First-principles data

monoclinic WMo2Te6 (C2/m), biaxial ε∥ = +2.4%, (001) plane; SCAN+rVV10 (remark: doubtful: the average over energy may be far from the value at the Fermi level itself, and can even change the other way); DOS within ~0.2 eV of EF 0.564 states/eV per atom
cubic Ni3Ag (Pm-3m); r2SCAN; net spin moment 0.4 Bohr magnetons per atom
trigonal ordered Mg0.5Zn0.5O (P3m1); r2SCAN; rms vibrational amplitude of magnesium along a single axis at T = 0 K 0.051 Å; rms vibrational amplitude of zinc along a single axis at T = 0 K 0.043 Å; rms vibrational amplitude of oxygen along a single axis at T = 0 K 0.055 Å
monoclinic ordered InTe0.25Se0.375S0.375 (Cm), isolated sheet, 1-layer; r2SCAN+D3(BJ); energy of cleavage 0.3 J/m²
C49-TiSi2/Si (110), with P segregation; r2SCAN with HSE06 band edges (remark: this method failed its lab check); Schottky barrier Φn 0.37 eV; Schottky barrier Φp 0.75 eV
YSc4S4 (C2/m); r2SCAN; 46 component of the elastic stiffness tensor in Voigt notation -13.6 GPa
KAg2PtF8 (P-1); r2SCAN shifted to the HSE06 gap; long-wavelength refractive index 2.11; clamped-ion dielectric permittivity ε(∞) 4.46; index of refraction at 589 nm 1.66; optical birefringence (λ → ∞) 0.907; refractive-index anisotropy at 589 nm 1.090; direct-transition absorption onset at α = 1 × 10⁴ cm⁻¹ 1.36 eV
orthorhombic UVSe3 (Pnma), at 300 kelvin; r2SCAN; cubic anharmonic force as a percentage of the harmonic force at classical thermal displacements 18; four-phonon percentage of the total scattering rate of heat-carrying phonons 16; percentage contribution of tunneling to thermal conductivity 9
cubic VCrMn2 (Fm-3m); r2SCAN; real part of the dielectric function at 633 nm 9.2; ε2 at 633 nm 23
tetragonal LaPt2SbAs (P4/nmm); r2SCAN; Sb 5s electron count per atom (filled states) 1.5; centre of gravity of the occupied Sb 5s states with respect to the Fermi energy -10.49 eV; Sb 5p electron count per atom (filled states) 3.4; centre of gravity of the occupied Sb 5p states with respect to the Fermi energy -4.24 eV; As 4s electron count per atom (filled states) 1.7; centre of gravity of the occupied As 4s states with respect to the Fermi energy -11.65 eV
GaTeCl (Pnnm), Ga on Te's site; r2SCAN+rVV10 with HSE06 band edges (remark: further charges may be stable; From another starting structure this defect rearranged the whole cell, so a lower form exists, its energies are upper limits, and its levels may be wrong); unpaired-spin count for q = +3 0.00; unpaired-spin count for q = +2 1; unpaired-spin count for q = +1 0.00; unpaired-spin count for q = -1 0.00
orthorhombic La3AsO6 (Cmc21); r2SCAN; E_above_hull 43 meV atom⁻¹; E_coh 6.30 eV atom⁻¹; density ρ 5.75 g/cm3
trigonal CaAlSiH (P3m1), at 600 kelvin; r2SCAN; phonon frequency below which 50% of the heat is carried for a grain size of 100 nm 110 cm⁻¹; phonon frequency below which 90% of the heat is carried for a grain size of 100 nm 291 cm⁻¹
LiCl (100) grown on Sr2SnS4 (100); r2SCAN+rVV10; work of separation 0.363 J/m²; shortest nearest-neighbour distance across the interface 2.42 Å; interfacial dipole 0.298 eV
tetragonal Ni7GaAs2 (I4/mmm); r2SCAN; DOS within ~0.4 eV of EF 0.553 states/eV per atom
Y4CuS2 (Cmcm); r2SCAN; 11 component of the elastic stiffness tensor in Voigt notation 129 GPa; 12 component of the elastic stiffness tensor in Voigt notation 62.3 GPa; 13 component of the elastic stiffness tensor in Voigt notation 35.3 GPa; 22 component of the elastic stiffness tensor in Voigt notation 122 GPa; 23 component of the elastic stiffness tensor in Voigt notation 48.7 GPa; 33 component of the elastic stiffness tensor in Voigt notation 140 GPa
Al2O3/Sc2O3-doped SiO2 glass (19.3 mol% Al2O3 and 5 mol% Sc2O3); a learned potential; density ρ 2.460 g/cm3; atomic number density 71.673 atoms/nm³; mean cation coordination number 4.186
monoclinic Ti4Sn (21-1) surface (P21/m); r2SCAN; E_vac − EF 4.1 eV
orthorhombic Pd3CuAl (Cmcm); r2SCAN; unscreened Drude plasma frequency ħω_p 5.72 eV; lowest principal unscreened plasma frequency 5.38 eV; quasi-static Q_LSPR (−ε1/ε2) at 633 nm 0.51; αs (opaque sample) 33 %; luminous transmittance of a 10 nm thick film 31 %; hyperbolic spectral bandwidth Δ(ħω) 0.00 eV
Mg3Pd2Cu (P4/mmm); r2SCAN; real part of the dielectric function at 633 nm -12; ε2 at 633 nm 7.2
tetragonal ordered RuGe0.5Sn0.5 (P4/mmm); PET-OMat-S (machine-learned potential); E_form -0.1 eV atom⁻¹
cubic Ni2Sc2O7 (Fd-3m), Cl at the O position, Wyckoff site 48f, x = 0.34, y = 0.12, z = 0.12, chemical potentials fixed by the decomposition phases; r2SCAN with HSE06 band edges (remark: further charges may be stable); defect formation energy ΔHD,q (q = +1, EF = EV) 1.94 eV; defect formation energy ΔHD,q (q = 0, EF = EV) 3.91 eV
orthorhombic RbPb2NpCl8 (Pmmm); r2SCAN+rVV10; E_above_hull 54 meV atom⁻¹; E_coh 3.79 eV atom⁻¹; density ρ 4.92 g/cm3; ΔHf (incl. SOC) -1.842 eV atom⁻¹
tetragonal Mg5IrAg (P4/mmm); r2SCAN; G-modulus 30.5 GPa; E 79.1 GPa; Poisson's ratio σ 0.30; density ρ 5.11 g/cm3; K 64.8 GPa; universal anisotropy index A^U 0.73